Computed values

Within r2SCAN+U, monoclinic Ga₂V₂O₇ (gallium vanadium oxide) (space group C2/c) (at T = 300 K) is found to have a median mean free path of heat carriers of 15 nm, a median vg of heat-carrying phonons of 3.0 km s⁻¹ and a median relaxation time τ of the heat carriers of 4.6 ps.

orthorhombic Ca₂Au₃In₄Ge₂ (calcium gold indium germanide) (space group Cmmm) was studied in r²SCAN, where its average Ca Bader charge equals 1.46 e, its average Au Bader charge equals -1.20 e, its average In Bader charge equals 0.46 e and its average Ge Bader charge equals -0.57 e.

GaCr5Se8 (space group F-43m) was studied in r²SCAN, where its plasma energy equals 0.54 eV, its Fermi-surface rms average of vF equals 2.14 ×10⁵ m/s, its ρλ equals 563 ×10⁻¹⁶ Ω m² and its current spin polarisation P equals -76 %.

Within r2SCAN+rVV10, monoclinic SbTeSe₃ (space group P2₁/m) is found to have a CIELAB lightness L* of 71, a CIE 1976 a* coordinate of 5, a CIELAB b* of -1 and a C*ab of 5.

Within r²SCAN, RhCuAuZn (space group Pmmm) is found to have a Rh 4d contribution to N(EF) in states per eV per Rh atom of 1.29, a Cu 3d contribution to N(EF) in states per eV per Cu atom of 0.25, an Au 5d contribution to N(EF) in states per eV per Au atom of 0.13 and a Zn 3d contribution to N(EF) in states per eV per Zn atom of 0.010.

Within r²SCAN, trigonal InTi₃CN (space group P-3m1) is found to have a Ti 3d contribution to N(EF) in states per eV per Ti atom of 0.74, an In 5s contribution to N(EF) in states per eV per In atom of 0.015, an In 5p contribution to N(EF) in states per eV per In atom of 0.12, a C 2p contribution to N(EF) in states per eV per C atom of 0.029 and a N 2p contribution to N(EF) in states per eV per N atom of 0.082.

rhombohedral RbScTe₂ (rubidium scandium telluride) (space group R-3m) was studied in r²SCAN, where its calculated band gap Eg equals 1.19 eV.

Within r2SCAN+rVV10, hexagonal RbCmS₂ (space group P6₃/mmc) is found to have a mean Rb Bader volume of 27.7 Å^3, a mean atomic basin volume of curium from Bader analysis of 19.8 Å^3 and a mean S Bader volume of 32.4 Å^3.

Ba2Au3Zn4In (space group P-4m2) was studied in r²SCAN, where its plasma energy equals 4.07 eV, its Fermi-surface rms average of vF equals 5.42 ×10⁵ m/s, its ρλ equals 18.0 ×10⁻¹⁶ Ω m², its lowest free-carrier plasma energy equals 2.85 eV, its highest plasma frequency ωp in any direction equals 4.56 eV and its product of resistivity and electron mean free path along the most favourable axis equals 14.4 ×10⁻¹⁶ Ω m².

Positive charge carriers (holes) in monoclinic In₃SbS₆ (space group P2₁/m) was studied in r2SCAN with spin–orbit coupling, where its S at carrier concentration 1e+18 cm⁻³ and T = 900 K equals 751 μV/K, its S at carrier concentration 1e+19 cm⁻³ and T = 900 K equals 553 μV/K, its S at carrier concentration 1e+20 cm⁻³ and T = 900 K equals 355 μV/K and its S at carrier concentration 1e+21 cm⁻³ and T = 900 K equals 167 μV/K.

AgIn24As7Se24 (space group P1) was studied in r2SCAN+rVV10, where its G equals 15 GPa and its Young modulus equals 39 GPa.

Within r2SCAN+rVV10, K3La3HfSe8 (space group R-3m) is found to have a calculated band gap Eg of 2.10 eV.

Within r2SCAN+U, rhombohedral Ni₃Li₂AsO₈ (space group R-3) is found to have a mean atomic volume of 9.6 Å³ per atom.

Within AMSET without the carriers' screening of phonons (r2SCAN's bands fitted to HSE06's, with spin-orbit coupling), tetragonal LiCuIn₂Te₄ (lithium copper indium telluride) (space group I-4) is found to have an AMSET hole drift mobility at T = 900 K of 23 cm²/Vs, an AMSET-calculated p-type power factor maximized over carrier concentration at 900 K of 18.8 μW/(cm K²), a p-type Seebeck coefficient S (10¹⁹ cm⁻³, 900 K, AMSET) of 430 μV/K, a peak p-type ZT at 900 K with an assumed lattice thermal conductivity of 1.00, an AMSET hole mobility along the second-best axis at 900 K of 22 cm²/Vs and a Fröhlich scattering rate for holes in the pristine material at 900 K of 114.3 per ps.

monoclinic antimony oxysulfide (space group C2/m) was studied in r2SCAN+rVV10, where its ΔEf equals -0.70 eV/atom.

Within r2SCAN with spin–orbit coupling, monoclinic Ag₃FeF₇ (silver iron fluoride) (space group Cm) is found to have a total spin magnetisation (μ₀M_spin) of 0.31 T.